Simulation summary

1. NiRhAl2 (P4/mmm): MACE-MPA-0 (machine-learned potential) lowest optical phonon at the zone centre (negative if imaginary) 138.4 cm⁻¹
2. WZrTi2N2 (Amm2): PET-OMAD-S (machine-learned potential) lowest optical phonon at the zone centre (negative if imaginary) 116.8 cm⁻¹